First-principles data

At the r2SCAN meta-GGA level, Ge2O3S (C2, #5) shows a Fröhlich electron–LO-phonon coupling constant α for the conduction band of 1.43, a Fröhlich polaron binding energy for electrons of 88.5 meV, a mean longitudinal optical phonon energy ħω_LO of 61 meV, a high-frequency dielectric constant ε_∞ used in the polaron model of 3.26 and a static dielectric constant ε_0 in the Fröhlich polaron model of 5.9.